DFT results

Sc3B in R-3m was studied in r2SCAN, where its volume equals 20.9 Å³ per atom.
Cu2HgSiSe4 in I-42m was studied in HSE06 (remark: without LO-TO splitting), where its highest-frequency Γ mode without LO–TO splitting equals 422 cm⁻¹.
Within r2SCAN, K₂MoO₃(SeO₃) in No. 14 is found to have an avg. Bader charge (K) of 0.89 e, an avg. Bader charge (Mo) of 2.74 e, an avg. Bader charge (Se) of 2.03 e and an avg. Bader charge (O) of -1.09 e.
Fr₂WOCl₅ in No. 107 (P = 2 GPa) was studied in TASK, where its computed band gap equals 0.00 eV.
Ta₃Rh₄Pd in No. 51 was studied in r2SCAN, where its nearest-neighbour bond length d(Ta–Rh) equals 2.69 Å and its nearest-neighbour bond length d(Rh–Pd) equals 2.72 Å.
Ag₂Pb₂BrCl₅ in No. 8 was studied in r2SCAN, where its m_e* equals 0.81 m0.
PbO in No. 129 was studied in PBE, where its ion-clamped dielectric constant equals 5.56.
K3CeBr7 in Cm was studied in r2SCAN+rVV10 shifted to the HSE06 gap, where its refractive index n for 589 nm light polarised almost normal to the a–b plane equals 1.71, its refractive index for 589 nm light polarised at an angle of 3° to the a-axis equals 2.01 and its refractive index n_b at 589 nm equals 2.03.
Within v2-sregTM, U₂Ni₃Al in No. 194 (under uniaxial strain of +2.4% in the [112̄0] direction) is found to have an electronic density of states near the Fermi level (within about 0.4 eV) of 1.350 states/eV per atom, a spin polarisation in the vicinity of the Fermi level of 15.82 % and a largest atomic spin magnetic moment of 1.394 Bohr magnetons.
Ni on In's site in Ag2InAlTe4 in I-4 was studied in r2SCAN+rVV10 with HSE06 band edges, where its (1-/0) CTL above the VBM equals 0.53 eV and its (1-/0) CTL below the CBM equals 0.99 eV.
UPdAs₂ in No. 129 was studied in PBEsol, where its a-axis resistivity at room temperature equals 26 μΩ cm and its c-axis resistivity at room temperature equals 230 μΩ cm.
Sr₅Sn₃ in No. 140 was studied in r2SCAN, where its Sn 5s PDOS per atom integrated over occupied states equals 1.7, its mean energy of the filled tin 5s states measured from the Fermi level equals -6.50 eV, its Sn 5p PDOS per atom integrated over occupied states equals 4.2 and its mean energy of the filled tin 5p states measured from the Fermi level equals -1.08 eV.